Within r²SCAN, Pd₃In₇ in Im3̄m, no. 229 is found to have a unscreened plasma energy of free electrons of 4.91 eV, a lowest plasmon of 11.89 eV, a plasmonic quality −ε1/ε2 at 633 nm of 0.39, a sunlight absorbed by an opaque piece of 32 %, a daylight through a 10 nm film of 15 % and a mean interband ε2 from 800 to 2500 nm of 40.

YSb₃S₆ in P2₁/m, no. 11 was studied in r2SCAN+rVV10, where its shear modulus equals 20.2 GPa, its Young's modulus equals 50.7 GPa, its Poisson ratio equals 0.26, its density equals 4.40 g/cm³, its hydrostatic bulk modulus equals 31.6 GPa and its universal anisotropy index equals 1.4.

Ba₂CaSbBr₂Cl in P4/mmm, no. 123 was studied in HSE06, where its lowest optical phonon at the zone centre (negative if imaginary) equals -65.74 cm⁻¹.

Within r2SCAN+D3(BJ), Cu_Cd in MgCdI₄ in R3̄m, no. 166 (1 of 4 replaced) is found to have a net spin moment of the cell of 1 μB and a largest spin moment on one atom of 0.373 μB.